Simulation summary

[PBEsol+DMFT] InCo4NiSe8 (space group F-43m): Sommerfeld coefficient γ = 17.01 mJ/(mol K²)
[r2SCAN meta-GGA] Mg1 N5 Zr4 (space group I4/m, #87): heat capacity at 50 K and constant volume = 16 J/(mol K), heat capacity at 100 K and constant volume = 68 J/(mol K), heat capacity at 200 K and constant volume = 150 J/(mol K), heat capacity at 298 K and constant volume = 193 J/(mol K), heat capacity at 600 K and constant volume = 233 J/(mol K), heat capacity at 1000 K and constant volume = 243 J/(mol K)
[r2SCAN meta-GGA] Rh2AgB (space group R3m): hull distance = 82 meV atom⁻¹, E_coh = 5.14 eV atom⁻¹, Fermi-level density of states = 0.49 per eV per atom, unrenormalised electronic heat capacity coefficient = 4.64 mJ/(mol K²), volumetric mass density = 10.31 g cm⁻³
[r2SCAN+rVV10] amorphous Ta60Zr32Ba8 oxide (remark: a learned potential made the glass): vibrational entropy at 300 K = 2.43 k_B per atom, zero-point vibrational energy = 69.7 meV atom⁻¹